ZnSnSb2 (space group I-42d)
functional: r²SCAN+rVV10
axial thermal expansivity (1/a)(da/dT) at 300 K: 7.0 ppm/K
thermal expansion coefficient along the b axis at 300 K: 7.0 ppm/K
coefficient of thermal expansion (CTE) in the c direction at 300 K: 6.4 ppm/K

rhombohedral YOF
functional: r2SCAN
axial thermal expansivity (1/a)(da/dT) at 300 K: 9.6 ppm/K
thermal expansion coefficient along the b axis at 300 K: 9.6 ppm/K
coefficient of thermal expansion (CTE) in the c direction at 300 K: 15.8 ppm/K

černýite (Cu₂CdSnS₄)
functional: r2SCAN
axial thermal expansivity (1/a)(da/dT) at 300 K: 10.9 ppm/K
thermal expansion coefficient along the b axis at 300 K: 10.9 ppm/K
coefficient of thermal expansion (CTE) in the c direction at 300 K: 6.7 ppm/K